At the DFT (r2SCAN) level, amorphous WCoB alloy (atomic ratio W:Co:B = 58:5:37) (remark: a learned potential made the glass) shows a harmonic cV at 500 K of 0.201 J g⁻¹ K⁻¹ and a harmonic cV at 600 K of 0.206 J g⁻¹ K⁻¹.
According to r2SCAN+rVV10, amorphous Ge40In14Se46 (remark: a learned potential made the glass) has a harmonic cV at 500 K of 0.301 J g⁻¹ K⁻¹ and a harmonic cV at 600 K of 0.303 J g⁻¹ K⁻¹.
At the r2SCAN+rVV10 level, a-Zr–Ba–O (28.8 at.% Zr, 6.8 at.% Ba and 64.4 at.% O) (remark: a learned potential made the glass) shows a harmonic cV at 500 K of 0.491 J g⁻¹ K⁻¹ and a harmonic cV at 600 K of 0.506 J g⁻¹ K⁻¹.
At the r2SCAN+rVV10 level, a-Hf–Si–Al–Y–O (15.5 at.% Hf, 11.7 at.% Si, 3.8 at.% Al, 3.5 at.% Y and 65.5 at.% O) (remark: a learned potential made the glass) shows a harmonic cV at 500 K of 0.464 J g⁻¹ K⁻¹ and a harmonic cV at 600 K of 0.486 J g⁻¹ K⁻¹.
At the r2SCAN+rVV10 level, a-Si–Ba–Ti–O (18.7 at.% Si, 12.4 at.% Ba, 6.4 at.% Ti and 62.5 at.% O) (remark: a learned potential made the glass) shows a harmonic cV at 500 K of 0.594 J g⁻¹ K⁻¹ and a harmonic cV at 600 K of 0.623 J g⁻¹ K⁻¹.
At the r2SCAN+rVV10 level, a-Si–Zn–O (24.5 at.% Si, 13.2 at.% Zn and 62.3 at.% O) (remark: a learned potential made the glass) shows a harmonic cV at 500 K of 0.798 J g⁻¹ K⁻¹ and a harmonic cV at 600 K of 0.842 J g⁻¹ K⁻¹.
At the r2SCAN+rVV10 level, amorphous As50P9Sb9S32 (remark: a learned potential made the glass) shows a harmonic cV at 100 K of 0.243 J g⁻¹ K⁻¹, a harmonic cV at 150 K of 0.305 J g⁻¹ K⁻¹, a harmonic cV at 200 K of 0.340 J g⁻¹ K⁻¹, a harmonic cV at 250 K of 0.360 J g⁻¹ K⁻¹, a harmonic cV at 300 K of 0.372 J g⁻¹ K⁻¹ and a harmonic cV at 400 K of 0.386 J g⁻¹ K⁻¹.
At the r2SCAN+rVV10 level, a-Si–Al–O–N (27.9 at.% Si, 12.5 at.% Al, 29.8 at.% O and 29.8 at.% N) (remark: a learned potential made the glass) shows a harmonic cV at 100 K of 0.199 J g⁻¹ K⁻¹, a harmonic cV at 150 K of 0.358 J g⁻¹ K⁻¹, a harmonic cV at 200 K of 0.501 J g⁻¹ K⁻¹, a harmonic cV at 250 K of 0.623 J g⁻¹ K⁻¹, a harmonic cV at 300 K of 0.725 J g⁻¹ K⁻¹ and a harmonic cV at 400 K of 0.876 J g⁻¹ K⁻¹.